Compound, Space group, Case, Functional, Remark, Result
HfZrGe2O8, Immm, under an applied pressure of 5 GPa, DFT (r2SCAN), -, minimum optical phonon frequency ω_min at the Γ point (imaginary modes negative) -49.15 cm-1
ordered PbS0.5Te0.5, R-3m, under an applied pressure of 2 GPa, DFT (LDA), -, minimum optical phonon frequency ω_min at the Γ point (imaginary modes negative) 65.34 cm-1
heidornite (Na2Ca3B5O18S2H2Cl), -, "La replacing Ca, site (0.09, 0.26, 0.6), multiplicity 8, Wyckoff letter f", r2SCAN with HSE06 band edges, -, no. of unpaired electrons for defect charge +1 0.00; no. of unpaired electrons for defect charge 0 1; no. of unpaired electrons for defect charge -1 0.00
WCa2BaN4, Pmn21, -, r2SCAN with spin–orbit coupling, -, spin-orbit-induced spin splitting in the valence band 0.00 meV; spin-splitting parameter α of the valence band 0.12 eV Å; energy separation of the spin-split conduction bands 0.00 meV; conduction-band spin-splitting constant α 0.06 eV Å
TaSe2, C2/m, -, r2SCAN+rVV10, -, bulk interlayer spacing 6.27 Å; shortest distance between atoms in adjacent layers 3.51 Å
double perovskite ScCa2SbO6, -, "O vacancy defect, Wyckoff position 4e at (0.36, 0.21, 0.05)", r2SCAN with HSE06 band edges, further charges may be stable, no. of unpaired electrons for defect charge +2 0.00; no. of unpaired electrons for defect charge +1 1; no. of unpaired electrons for defect charge 0 0.00
Co2Pt2O7, Fd-3m, -, r2SCAN+U, -, ⟨ωph⟩ 371 cm-1; Debye characteristic temperature from the first moment of the phonon spectrum 712 K; largest phonon band gap 111 cm-1; vibrational energy at 0 K 69.1 meV atom⁻¹; specific isochoric heat capacity cv at T = 298 K 0.333 J/(g K)
AlFe2, I4/mcm, -, DFT (LDA), -, net spin moment 1.36 μB per atom
(1 2 0)-oriented Zr2HfSi surface, P42/n, -, DFT (r2SCAN), -, surface energy σ 1.92 J m-2
CoCr4V5, P4/mmm, -, DFT (r2SCAN), -, intensity reflection coefficient at 450 nm 59 %; intensity reflection coefficient at 550 nm 57 %; intensity reflection coefficient at 633 nm 55 %; intensity reflection coefficient at 650 nm 54 %
InBiS2, C2/m, -, r2SCAN+rVV10, -, number of electrons in occupied 6s states per Bi atom 1.9; Bi 6s-band center vs. EF (occupied states) -10.95 eV; number of electrons in occupied 6p states per Bi atom 2.7; Bi 6p-band center vs. EF (occupied states) -3.08 eV; number of electrons in occupied 5s states per In atom 0.9; In 5s-band center vs. EF (occupied states) -7.08 eV
TiMn3MgO8, Cm, -, r2SCAN+U shifted to the HSE06 gap, -, n(0) 2.17; high-frequency dielectric constant ε∞ 4.70; refractive index at 589 nm 2.28; long-wavelength birefringence 0.200; birefringence at a wavelength of 589 nm 0.213; direct absorption edge (α = 1 μm⁻¹) 2.69 eV
Au4BSi, C2/m, -, r2SCAN-L, doubtful: it includes the strain energy of another functional's geometry, formation enthalpy 0.37 eV per atom
Sn2GaAlSr2H2, P3m1, in the unit cell of Ba2AlGaSn2H2, SG4, -, calculated min. direct gap 0.386 eV
(1 0 0)-oriented IrRb4O4 surface, I4/m, 12.2 Å thick film, DFT-PBEsol, not the ground state, surface EA 1.50 eV
ordered IrSn0.75Ge0.25, Pm, 193Ir Mössbauer spectroscopy, DFT (r2SCAN), -, mean isomer shift δ with respect to metallic iridium -0.40 mm/s
CrCs2H5, P4/mmm, -, DFT (r2SCAN), -, mean combined spin moment of each Cr atom and the polarization it induces 3.05 μB
Al2Mn2LaC, P4/mmm, "neutral C antisite on the Al site, relative to the pure elements, supercell of 24 atoms", MACE-MPA-0 (machine-learned potential), -, ΔEf 1.70 eV
ordered Ge0.25Si0.75O2, P3221, -, hybrid DFT (HSE06), -, calculated electronic band gap 6.97 eV
1T-HfS2, -, native Hf interstitial, r2SCAN+rVV10 with HSE06 band edges, further charges may be stable, no. of unpaired electrons for defect charge +4 0.00; no. of unpaired electrons for defect charge +3 1; no. of unpaired electrons for defect charge +2 0.00
Zn4BeS5, I-4, -, r2SCAN+rVV10, -, net spin moment 0.00 μB per atom
Mg2KRb3F9, P-3m1, -, DFT (r2SCAN), -, magnetization 0.049 T; spin polarization ratio at the Fermi level -100 %
Pnma GeSe(100) on I4122 CdAs2(110), -, -, r2SCAN+rVV10, -, work per unit area to separate the interface into two free surfaces 0.743 J m-2; shortest interatomic distance across the interface 2.66 Å; interface dipole Δ 0.571 eV
Co2Zr2Hf3, C2/m, -, DFT (r2SCAN), -, elastic modulus c44 48.0 GPa; elastic modulus c55 37.3 GPa; elastic modulus c66 56.5 GPa; elastic modulus c15 2.4 GPa; elastic modulus c25 1.9 GPa; elastic modulus c35 2.7 GPa